Calculated properties

* Rb2FeCrSe4 in Fddd: r²SCAN+rVV10 E(VB) − E(VB−1) in the spin channel of the valence-band maximum 0.30 eV
* Rb3Mo2Br9 in P63/mmc: r²SCAN+U+rVV10 E(VB) − E(VB−1) in the spin channel of the valence-band maximum 0.00 eV
* Ag3FrF6 in P1, No. 1: r2SCAN E(VB) − E(VB−1) in the spin channel of the valence-band maximum 0.15 eV
* V2TiGaO6 in R3, No. 146: r²SCAN+U E(VB) − E(VB−1) in the spin channel of the valence-band maximum 0.07 eV
* CeLa2Cs3Se6 in C2/m, No. 12: r²SCAN+rVV10 E(VB) − E(VB−1) in the spin channel of the valence-band maximum 1.55 eV, energy separation between the spin-up and spin-down valence-band maxima 1.52 eV
* PaLiCsCl6 in P-31c, No. 163: r²SCAN+rVV10 E(VB) − E(VB−1) in the spin channel of the valence-band maximum 0.00 eV
* NpRbGeO5 in C2/c, No. 15: r2SCAN E(VB) − E(VB−1) in the spin channel of the valence-band maximum 0.00 eV
* Cu2NiMn3P6O24 in P1, No. 1: r²SCAN+U E(VB) − E(VB−1) in the spin channel of the valence-band maximum 0.16 eV
* MnFrAs in P4/nmm, No. 129: r²SCAN+rVV10 E(VB) − E(VB−1) in the spin channel of the valence-band maximum 0.00 eV
* RhNiRb2F6 in I4/mmm, No. 139: r²SCAN+U E(VB) − E(VB−1) in the spin channel of the valence-band maximum 0.36 eV
* CsMo3O9 in C2/m: r²SCAN+U E(VB) − E(VB−1) in the spin channel of the valence-band maximum 1.92 eV
* RbO8F6 in P-1, No. 2: r²SCAN+rVV10 E(VB) − E(VB−1) in the spin channel of the valence-band maximum 0.01 eV